DFT results

DFT (r2SCAN) gives cubic MgCuAuGa (F-43m) an ε′(633 nm) of -0.09 and an Im(ε) at 633 nm of 30.
DFT (r2SCAN) gives rhombohedral VMo<sub>6</sub> (R-3m) a cell volume per atom of 15.3 Å³/atom.
DFT (r2SCAN) gives rhombohedral Ce<sub>3</sub>N<sub>4</sub> (R-3m) an average partial charge on cerium by Bader partitioning of 2.02 e and an average partial charge on nitrogen by Bader partitioning of -1.51 e.
r²SCAN+rVV10 gives InW3Re3S8 (R3) a calculated density of 8.75 g/cm³, an E<sub>hull</sub> (compound itself excluded from the hull) of 113 meV atom⁻¹ and a cohesive energy E<sub>c</sub> of 5.70 eV atom⁻¹.
hybrid DFT (HSE06) predicts that the (010) surface of Cu2CdGeS3Se (Cm) (11.7 Å film) has a theoretical minimum direct band gap of 2.010 eV.
r²SCAN+rVV10 shifted to the HSE06 gap predicts that monoclinic RbThSe<sub>2</sub>F (P2<sub>1</sub>/m) has a refractive index at 589 nm for light polarized along a of 2.02, a refractive index n for 589 nm light polarised normal to (001) of 2.22 and a RI at 589 nm (along b) of 2.40.
PET-OMat-S (machine-learned potential) gives the Lu<sub>Sc</sub> defect in monoclinic La<sub>2</sub>ScAlO<sub>6</sub> (P2<sub>1</sub>/c) (1 out of 4) a substitution energy of 0.09 eV.
r²SCAN+rVV10 gives triclinic Rb<sub>4</sub>Th<sub>2</sub>(P<sub>2</sub>Se<sub>6</sub>)<sub>3</sub> (P-1) a number of 4p electrons per rubidium atom in filled states of 6.0, a centroid of the occupied Rb 4p PDOS (E<sub>VBM</sub> = 0) of -10.28 eV, a number of 6d electrons per thorium atom in filled states of 2.3, a number of 5f electrons per thorium atom in filled states of 0.6, a centroid of the occupied Th 5f PDOS (E<sub>VBM</sub> = 0) of -1.39 eV and a number of 3p electrons per phosphorus atom in filled states of 3.0.
SG4 gives half-Heusler ZrNiGe (F-43m) (-1.5% biaxial strain in the (001) plane) a strain energy of 7.348 meV atom⁻¹ and a half-trace of the in-plane stress tensor (compression negative) of -4.753 GPa.
DFT (r2SCAN) gives orthorhombic Zn<sub>2</sub>NF (Pna2<sub>1</sub>) a highest transverse thin-film piezoelectric coefficient e<sub>31</sub>,f of 0.30 C/m2 and a maximum energy harvesting figure of merit of 1.5 GPa.
DFT (r2SCAN) gives tetragonal CoRh<sub>2</sub>InB (P4/mmm) a total magnetic moment per atom of 0.03 μ_B/atom.
DFT (LDA) predicts that monoclinic C<sub>10</sub>H<sub>10</sub>F<sub>4</sub>N<sub>2</sub>Zn (P2<sub>1</sub>/c) (remark: doubtful: it includes the strain energy of another functional's geometry) has a formation energy of -0.58 eV atom⁻¹.